DFT results

Calculations on Mg2Cr3N5 (space group P6_3/mmc, #194) with r2SCAN yield a ρ of 5.11 g/cm^3, an energy above the lowest-energy combination of other phases of 42 meV per atom, an E_coh of 4.61 eV atom⁻¹ and a DOS(E_F) of 0.35 per eV per atom.
Calculations on amorphous Sn36Zr26Mg20Ga18 oxide with r2SCAN+rVV10 (remark: a learned potential made the glass) yield a mass density of 5.44 g/cm^3.
Calculations on 3C-carborundum with r2SCAN yield a ρ of 3.22 g/cm^3, an energy above the lowest-energy combination of other phases of -299 meV per atom and an E_coh of 6.44 eV atom⁻¹. When it is measured, the density is 3.21 g/cm³ (β, cubic, theoretical) and the cohesive energy is 6.34 eV per atom (β (cubic)).
With r2SCAN+rVV10, we obtain for Sr2S (space group P4/nmm) a ρ of 3.16 g/cm^3.
With r2SCAN, we obtain for BaSb2Xe5F22 (space group Fmmm, #69) (remark: elastically unstable) a ρ of 4.17 g/cm^3.
Calculations on Y6O8(O2) (space group C2/m, #12) with r2SCAN yield a ρ of 5.36 g/cm^3, an energy above the lowest-energy combination of other phases of 31 meV per atom and an E_coh of 6.92 eV atom⁻¹.
With r2SCAN+U, we obtain for GaCrF6 (space group Imma) a ρ of 3.02 g/cm^3 and an energy above the lowest-energy combination of other phases of 18 meV per atom.
Calculations on Cs3Ta2As4O12Cl (space group P2_1/c, #14) with r2SCAN yield a ρ of 4.79 g/cm^3, an energy above the lowest-energy combination of other phases of 44 meV per atom and an E_coh of 5.01 eV atom⁻¹.